Calculated properties

Crystal; Space group; System; Functional; Remark; Result
rhombohedral TiMoZrTe6; R3; -; vdW-DF-cx; doubtful: it includes the strain energy of another functional's geometry; Mo2TiTe6–Zr2TiTe6 mixing energy (R-3 endmembers as reference) 34.28 meV/atom
orthorhombic AlNiMg14O16; Pmmm; -; r2SCAN+U; -; largest sphere-integrated spin magnetic moment 0.93 Bohr magnetons
orthorhombic Ti2HfSiO8; Immm; constrained to the HfSn2SiO8 lattice; r2SCAN; -; "mean nearest-neighbour distance 1.921 angstrom; average Ti-site bond length (6 nearest neighbors) 2.018 angstrom"
orthorhombic Ir3Ge4; Pnma; -; r2SCAN; -; mean atomic volume 15.9 Å3/atom